At the DFT (r2SCAN) level, Hf<sub>3</sub>Mg<sub>5</sub> (space group P4/mmm) shows a mean Bader basin volume V<sub>Bader</sub> of Mg of 19.4 Å3 and a mean Bader basin volume V<sub>Bader</sub> of Hf of 27.4 Å3.

At the DFT (r2SCAN) level, Li<sub>2</sub>BiCO<sub>7</sub>P (space group P2<sub>1</sub>) shows a mean Bader basin volume V<sub>Bader</sub> of Li of 3.3 Å3, a mean Bader basin volume V<sub>Bader</sub> of Bi of 18.6 Å3, a mean Bader basin volume V<sub>Bader</sub> of C of 3.5 Å3, a mean Bader basin volume V<sub>Bader</sub> of P of 2.8 Å3 and a mean Bader basin volume V<sub>Bader</sub> of O of 16.6 Å3.